Calculated properties

D03 triiron silicide
functional: DFT-PBE
unit cell volume: 175.7 Å³
number of formula units Z: 4

Sc2ZrTaRu4 (P4/mmm)
functional: DFT-r2SCAN
unit cell volume: 130.6 Å³
number of atoms in the cell: 8
volume per atom: 16.33 Å³

FeRh4Zn2In (P4/mmm)
functional: DFT-r2SCAN
unit-cell volume: 112.8 Å³
number of atoms in the cell: 8

NbCo2Ga (Fm-3m)
functional: DFT-PBEsol
unit cell volume: 203.6 Å³
number of formula units Z: 4

YRu3P4 (P-6m2)
functional: r²SCAN+rVV10
unit cell volume: 119.6 Å³
number of atoms in the cell: 8

CoNi3Pt4 (I4/mmm)
functional: EAM (force field)
unit-cell volume: 202.9 Å³
number of formula units Z: 2

KNa2AcBr6 (R3)
functional: r²SCAN+rVV10
unit cell volume (hexagonal axes, 30 atoms): 1028 Å³

SnPb4HgSe6 (C2)
functional: DFT-PBEsol
unit cell volume (24 atoms): 652.3 Å³
volume per atom: 27.18 Å³

C3H20N4S10 (Fmm2)
functional: r²SCAN+rVV10
unit cell volume (148 atoms): 1996 Å³
volume per atom: 13.49 Å³

LaIrSe3 (Pnma)
functional: DFT-r2SCAN
cell volume V (20 atoms): 448.2 Å³
volume per atom: 22.41 Å³

Si3As4O12 (P1)
functional: r²SCAN+rVV10
cell volume V (19 atoms): 271.9 Å³
volume per atom: 14.31 Å³

In2AlNAs2 (P3m1)
functional: rSCAN
unit cell volume: 130.9 Å³
number of atoms in the cell: 6
volume per atom: 21.81 Å³